[r2SCAN+SOC] Co8MnSc3 (R3m): spin magnetisation = 1.06 T
[r2SCAN+SOC] NiCo3As3S5 (R3): spin magnetisation = 0.13 T
[r2SCAN+SOC] EuIF (P4/nmm): spin magnetisation = 1.06 T
[r2SCAN+SOC] NiFeZrSc (P4mm): spin magnetisation = 0.15 T
[r2SCAN+SOC] Ni3Mn (C2/m): spin magnetisation = 1.48 T; vs experiment: Ni3Mn (L1_2, Pm-3m): saturation magnetisation 1 T
[r2SCAN+SOC] TiMoFe4 (F-43m): spin magnetisation = 1.41 T
[r2SCAN+SOC] SnFe5 (C2/m): spin magnetisation = 1.92 T
[r2SCAN+SOC] MnSrLi2Cl6 (R3): spin magnetisation = 0.25 T
[r2SCAN+SOC] VPd15Bi4 (P4/mmm): spin magnetisation = 0.08 T
[r2SCAN+SOC] GaZnFe14 (Cmmm): spin magnetisation = 2.22 T
[r2SCAN+SOC] Ru3CoY2 (R-3m): spin magnetisation = 0.11 T
[r2SCAN+SOC] NbCo5 (F-43m): spin magnetisation = 1.22 T
[r2SCAN+SOC] TiCrTlCl6 (C2/c): spin magnetisation = 0.24 T
[r2SCAN+SOC] Pd2FeTi (P4/mmm): spin magnetisation = 0.37 T
[r2SCAN+SOC] Zn7Co5La (Imm2): spin magnetisation = 0.45 T
[r2SCAN+SOC] VBeNaSe3 (Cmcm): spin magnetisation = 0.19 T